{"compound": "CaRhAs", "space_group": "P-6m2", "method": "rMS-RPBEl", "unit cell volume [Å³]": 64.65, "number of atoms in the cell": 3}
{"compound": "BiPd4Pt", "space_group": "C2/m, #12", "method": "r²SCAN", "volume of the conventional unit cell [Å³]": 197.4, "number of formula units Z": 2}
{"compound": "rock-salt SrTe", "space_group": "Fm-3m", "method": "LDA", "conventional cell volume (Z = 4) [Å³]": 277.8}
{"compound": "In2LaLuO6", "space_group": "R32, #155", "method": "MACE-MPA-0 (machine-learned potential)", "cell volume V (hexagonal axes, 30 atoms) [Å³]": 416.0}
{"compound": "CdGeN2", "space_group": "R-3m, #166", "method": "revTPSS", "unit cell volume (hexagonal axes) [Å³]": 195.7, "number of formula units Z": 3}
{"compound": "FHg2I", "space_group": "I4mm, #107", "method": "rev-vdW-DF2", "unit cell volume (8 atoms) [Å³]": 242.0}
{"compound": "PbSnSr", "space_group": "P-3m1, #164", "method": "r²SCAN+rVV10", "cell volume V [Å³]": 200.8, "number of atoms in the cell": 6}
{"compound": "MoNbTiZn", "space_group": "P4mm, #99", "method": "r²SCAN", "cell volume V (4 atoms) [Å³]": 64.01}
{"compound": "HfTi5C3N3", "space_group": "P4mm", "method": "PET-MAD-S 1.6 (machine-learned potential)", "conventional cell volume (Z = 1) [Å³]": 123.8}
{"compound": "YbCuIn2", "space_group": "Cmcm", "method": "PBEsol", "volume of the conventional unit cell [Å³]": 335.4, "number of atoms in the cell": 16}
{"compound": "AlSbSeTe2", "space_group": "R3m, #160", "method": "LDA", "cell volume V (hexagonal axes, 15 atoms) [Å³]": 400.6}
{"compound": "B1 CaTe", "method": "PBEsol", "unit-cell volume (8 atoms) [Å³]": 249.1}
{"compound": "TeZn", "space_group": "P63mc, #186", "method": "PBEsol", "unit cell volume (Z = 4) [Å³]": 223.5, "volume per atom [Å³]": 27.94}
{"compound": "Ag3CsSe5Tb2", "space_group": "Cmcm, #63", "method": "r²SCAN+rVV10", "unit cell volume [Å³]": 1144, "number of formula units Z": 4, "volume per atom [Å³]": 26.01}
{"compound": "Ge8PbSn3", "space_group": "P3m1, #156", "method": "r²SCAN", "conventional cell volume (Z = 1) [Å³]": 327.2}
{"compound": "HfPbS3", "space_group": "Pm-3m, #221", "method": "HSE06", "volume of the conventional unit cell [Å³]": 119.7, "number of formula units Z": 1, "volume per atom [Å³]": 23.95}
{"compound": "AsGaInN", "space_group": "Pm, #6", "method": "PBE", "unit cell volume [Å³]": 313.1, "number of atoms in the cell": 16, "volume per atom [Å³]": 19.57}
{"compound": "In3O6Sn2Ti", "space_group": "C2/c, #15", "method": "PBEsol", "volume of the unit cell (Z = 4) [Å³]": 726.7}
{"compound": "AsBaPd", "space_group": "P-6m2, #187", "method": "HSE06", "unit cell volume (Z = 1) [Å³]": 78.20}
{"compound": "Ga3P2Sb", "space_group": "P3m1, #156", "method": "LDA", "volume of the conventional unit cell (6 atoms) [Å³]": 133.3}
{"compound": "InPdPtSc", "space_group": "F-43m, #216", "method": "SCAN", "unit cell volume (16 atoms) [Å³]": 273.9}
{"compound": "BaScAuTe3", "space_group": "P21/m", "method": "PBEsol", "conventional cell volume [Å³]": 354.7, "number of atoms in the cell": 12, "volume per atom [Å³]": 29.56}
{"compound": "B2BeN4Si", "space_group": "I-42m, #121", "method": "r²SCAN", "volume of the unit cell [Å³]": 112.5, "number of atoms in the cell": 16}
{"compound": "InSn", "space_group": "C2/m", "method": "revPBE", "conventional cell volume [Å³]": 112.9, "number of formula units Z": 2}